We ran r2SCAN meta-GGA on RbBF4 [P42/nmc] and found that its unit cell volume (Z = 2) is 188.5 Å³ and its volume per atom is 15.71 Å³.
We ran r2SCAN+rVV10 on GeSiTe3 [P21/c] and found that its volume of the unit cell is 619.8 Å³ and its number of formula units Z is 4.
We ran DFT (PBEsol) on Au₂PdSn [I4̄m2] and found that its unit-cell volume (8 atoms) is 139.3 Å³.
We ran r2SCAN meta-GGA on BaLuTe₂F [P4/mmm] and found that its conventional cell volume (5 atoms) is 153.4 Å³.
We ran DFT (PBE) on Nb₂V₂CN₃ [Cm] and found that its unit-cell volume is 160.9 Å³, its number of atoms in the cell is 16 and its volume per atom is 10.06 Å³.
We ran r2SCAN meta-GGA on CaYNb₂O₇ [Imma] and found that its unit cell volume is 556.2 Å³ and its number of formula units Z is 4.
We ran r2SCAN meta-GGA on PdGeF8 [Imm2] and found that its unit cell volume is 235.0 Å³ and its number of formula units Z is 2.
We ran SevenNet-l3i5 (machine-learned potential) on Ge₃Si₂C₃ [P3m1] and found that its unit cell volume is 112.4 Å³ and its number of atoms in the cell is 8.
When inverse spinel nickel gallium oxide [P4₁22] is calculated with r2SCAN+U, the cell volume V (28 atoms) is 282.5 Å³.
We ran r2SCAN+rVV10 on YScCl3 [C2/m] and found that its unit cell volume (Z = 4) is 484.8 Å³.
We ran DFT (PBEsol) on MgHgSeTe [P3m1] and found that its unit cell volume (4 atoms) is 123.5 Å³ and its volume per atom is 30.88 Å³.
We ran HSE06 hybrid DFT on dimagnesium titanate [P3̄m1] and found that its volume of the unit cell is 158.8 Å³ and its number of atoms in the cell is 14.
When HgY [Pm3̄m] is calculated with MACE-MPA-0 (machine-learned potential), the volume of the unit cell (Z = 1) is 51.86 Å³.
We ran sX-LDA on CBiO3 [R-3m] and found that its volume of the unit cell (hexagonal axes, 30 atoms) is 387.2 Å³.
When dicesium tin hexaiodide [Fm3̄m] is calculated with PET-MAD-S 1.6 (machine-learned potential), the cell volume (36 atoms) is 1617 Å³.
When PbAlIO6 [P312] is calculated with r2SCAN meta-GGA, the cell volume V is 121.1 Å³ and the number of atoms in the cell is 9.
We ran MACE-MPA-0 (machine-learned potential) on Ba2AuTlO4 [P4/mmm] and found that its volume of the unit cell is 163.1 Å³, its number of formula units Z is 1 and its volume per atom is 20.39 Å³.
We ran PET-MAD-S 1.6 (machine-learned potential) on Cs2PbCl2At2 [I4/mmm] and found that its volume of the conventional unit cell (14 atoms) is 639.8 Å³.
When BaAg2Hg2S4 [P-1] is calculated with r2SCAN+rVV10, the volume of the conventional unit cell is 215.9 Å³ and the number of formula units Z is 1.
When Hg₃Se₂Br₂ [C2/m] is calculated with LAK, the cell volume is 1784 Å³ and the number of atoms in the cell is 56.
When MnFeCu₂P₂ [P4₂22] is calculated with r2SCAN meta-GGA, the cell volume (Z = 2) is 166.2 Å³.
We ran DFT (PBEsol) on Sn6C5Ge [R3] and found that its volume of the conventional unit cell (hexagonal axes, 36 atoms) is 632.6 Å³.
When Y₂ZnNiSe₅ [P3̄m1] is calculated with r2SCAN+rVV10, the volume of the unit cell is 434.3 Å³, the number of atoms in the cell is 18 and the volume per atom is 24.13 Å³.
When ZnHf₂In₃ [P2/m] is calculated with optPBE-vdW, the unit cell volume (Z = 1) is 126.2 Å³.